First-principles data

TaNiRuCu (Pmmm) by DFT (r2SCAN) => elastic constant (C44) 134 GPa, elastic constant (C55) 144 GPa, elastic constant (C66) 151 GPa
Ba5As2O2 (Ima2) by r2SCAN+SOC => undoped carriers of each sign (900 K) 2.6e+16 per cm³
Pb7Bi2 (P-31m) by PET-MAD-S 1.6 (machine-learned potential) (remark: without LO-TO splitting) => top optical phonon 68 cm⁻¹
CaZnMnF6 (P-31c) by r2SCAN+U => bulk modulus 86 GPa
Ba2CuP2 (Cmc2_1) by DFT (r2SCAN) => volume 29.5 Å³ per atom
Mg2Pd2Au (Cmc2_1) by DFT (r2SCAN) => absorption of a small sphere in water (400 to 700 nm) 24 μm²/μm³, absorption of a small sphere in water (700 to 1350 nm) 3.8 μm²/μm³
AuBS2 (C2/c) by r2SCAN+SOC => undoped Seebeck coefficient (best conducting, 900 K) 246 μV/K, undoped Seebeck coefficient (second, 900 K) 453 μV/K, undoped Seebeck coefficient (third, 900 K) 13 μV/K
Ba5IrAu2 (C2/c) by DFT (r2SCAN) => calculated band gap 0.00 eV
Al2B3N5 (I-4m2), (100) plane strained biaxially by +2%, remaining dimensions unchanged by DFT (r2SCAN) => calculated smallest direct gap 3.756 eV
corundum aluminum(III) oxide, vacancy-mediated fluorine diffusion on the oxygen sublattice, triply positive by RPA+ on HSE06's orbitals (remark: The guest and the vacancy have formal charges of one sign, so they may repel, and be kept together only by the definition; this method missed its lab check) => migration barrier (in all three dimensions) 1.58 eV
MgHfRh2 (Fm-3m) by DFT (r2SCAN) => colour CIELAB (L*) 69, colour CIELAB (a*) 20, colour CIELAB (b*) -4, colour CIELAB (C*) 21
ScTi3N4 (Cmmm) by DFT-PBEsol => lattice constant a 6.034 Å, lattice constant b 8.520 Å, lattice constant c 3.010 Å, density 5.249 g/cm³, mean distance to the nearest neighbour 2.112 Å